{"compound": "K₃NaW₂O₈", "space_group": "#15", "method": "r²SCAN", "average Bader volume of K [Å³]": 19.5, "average Bader volume of Na [Å³]": 8.4, "average Bader volume of W [Å³]": 11.6, "average Bader volume of O [Å³]": 18.6}
{"compound": "Sr8N4S", "space_group": "F-43m", "method": "r2SCAN+rVV10", "average Bader volume of Sr [Å³]": 23.8, "average Bader volume of N [Å³]": 24.9, "average Bader volume of S [Å³]": 44.8}
{"compound": "Ni₄Rh₃Ir₂", "space_group": "#12", "method": "r²SCAN", "average Bader volume of Ni [Å³]": 10.6, "average Bader volume of Rh [Å³]": 14.0, "average Bader volume of Ir [Å³]": 15.0}
{"compound": "double perovskite Ca₂InNbO₆", "method": "r²SCAN", "average Bader volume of Ca [Å³]": 11.6, "average Bader volume of In [Å³]": 11.3, "average Bader volume of Nb [Å³]": 8.8, "average Bader volume of O [Å³]": 13.6}
{"compound": "Ni₁₂ZnGe₃", "space_group": "#123", "method": "r²SCAN", "average Bader volume of Ni [Å³]": 10.8, "average Bader volume of Zn [Å³]": 10.4, "average Bader volume of Ge [Å³]": 12.3}
{"compound": "Ti5Ta4W2", "space_group": "P-1", "method": "r²SCAN", "average Bader volume of Ti [Å³]": 13.3, "average Bader volume of Ta [Å³]": 19.5, "average Bader volume of W [Å³]": 22.3}
{"compound": "Rb3KCu2Sb2", "space_group": "Pm", "method": "r2SCAN+rVV10", "average Bader volume of Rb [Å³]": 30.9, "average Bader volume of K [Å³]": 24.7, "average Bader volume of Cu [Å³]": 27.3, "average Bader volume of Sb [Å³]": 51.1}
{"compound": "Bi₃GeS₆", "space_group": "#36", "method": "r2SCAN+rVV10", "average Bader volume of Bi [Å³]": 23.3, "average Bader volume of Ge [Å³]": 14.1, "average Bader volume of S [Å³]": 27.7}
{"compound": "TiNb₂Pt", "space_group": "#40", "method": "r²SCAN", "average Bader volume of Ti [Å³]": 10.6, "average Bader volume of Nb [Å³]": 16.0, "average Bader volume of Pt [Å³]": 24.6}
{"compound": "La₂AlGe₃", "space_group": "#44", "method": "r²SCAN", "average Bader volume of La [Å³]": 24.0, "average Bader volume of Al [Å³]": 15.1, "average Bader volume of Ge [Å³]": 26.8}
{"compound": "Mg₆GaSi₂", "space_group": "#71", "method": "r²SCAN", "average Bader volume of Mg [Å³]": 8.7, "average Bader volume of Ga [Å³]": 49.1, "average Bader volume of Si [Å³]": 38.4}
{"compound": "Fe5Zn4", "space_group": "I4/mmm", "method": "r²SCAN", "average Bader volume of Fe [Å³]": 12.3, "average Bader volume of Zn [Å³]": 12.8}
{"compound": "LaPt₃Au₉", "space_group": "#12", "method": "r²SCAN", "average Bader volume of La [Å³]": 20.5, "average Bader volume of Pt [Å³]": 17.5, "average Bader volume of Au [Å³]": 19.0}
{"compound": "Y₅GeTe₅", "space_group": "#12", "method": "r2SCAN+rVV10", "average Bader volume of Y [Å³]": 16.6, "average Bader volume of Ge [Å³]": 37.4, "average Bader volume of Te [Å³]": 43.4}
{"compound": "CaMn₂O₄", "space_group": "#11", "method": "r2SCAN+U", "average Bader volume of Ca [Å³]": 12.7, "average Bader volume of Mn [Å³]": 8.1, "average Bader volume of O [Å³]": 14.4}
{"compound": "Ti3TcRh2", "space_group": "P4/mmm", "method": "r²SCAN", "average Bader volume of Ti [Å³]": 9.5, "average Bader volume of Tc [Å³]": 19.8, "average Bader volume of Rh [Å³]": 20.1}
{"compound": "Sr₈Au₂P", "space_group": "#2", "method": "r²SCAN", "average Bader volume of Sr [Å³]": 38.1, "average Bader volume of Au [Å³]": 56.5, "average Bader volume of P [Å³]": 47.6}
{"compound": "Mn₂Ir", "space_group": "#62", "method": "r²SCAN", "average Bader volume of Mn [Å³]": 11.1, "average Bader volume of Ir [Å³]": 20.1}
{"compound": "Cs₂AgScI₆", "space_group": "#225", "method": "r2SCAN+rVV10", "average Bader volume of Cs [Å³]": 41.3, "average Bader volume of Ag [Å³]": 20.0, "average Bader volume of Sc [Å³]": 11.4, "average Bader volume of I [Å³]": 48.2}
{"compound": "Ga₂HfBr₄Cl₂", "space_group": "#12", "method": "r2SCAN+rVV10", "average Bader volume of Ga [Å³]": 26.7, "average Bader volume of Hf [Å³]": 12.1, "average Bader volume of Br [Å³]": 35.2, "average Bader volume of Cl [Å³]": 30.2}
{"compound": "antimony selenobromide", "space_group": "#62", "method": "r2SCAN+rVV10", "average Bader volume of Sb [Å³]": 23.8, "average Bader volume of Se [Å³]": 30.8, "average Bader volume of Br [Å³]": 33.3}
{"compound": "SrMgPdSn₂", "space_group": "#129", "method": "r²SCAN", "average Bader volume of Sr [Å³]": 20.6, "average Bader volume of Mg [Å³]": 8.6, "average Bader volume of Pd [Å³]": 24.9, "average Bader volume of Sn [Å³]": 36.4}
{"compound": "NiCu₂", "space_group": "#12", "method": "r²SCAN", "average Bader volume of Ni [Å³]": 11.2, "average Bader volume of Cu [Å³]": 11.0}
{"compound": "Zr₃Mn₂In₃", "space_group": "#189", "method": "r²SCAN", "average Bader volume of Zr [Å³]": 16.7, "average Bader volume of Mn [Å³]": 18.7, "average Bader volume of In [Å³]": 25.1}